DFT results

Within r2SCAN+rVV10, WN (Pm-3m) (partner: Zn(0001), face: (1 1 1)) is found to have a work of adhesion to Zn(0001) by r2SCAN+rVV10 of 1.59 J/m², a wetting ratio with Zn(0001) by r2SCAN+rVV10 of 1.34 and an energy of the interface with Zn(0001) by r2SCAN+rVV10 of 2.14 J/m².